Crystal & Symmetry & Method & Remark & Total magnetic moment [μB/formula unit] \\
\hline
Sc$_2$TiGaO & No. 123 & r2SCAN+D3(BJ) & another spin order may be lower & 1.13 \\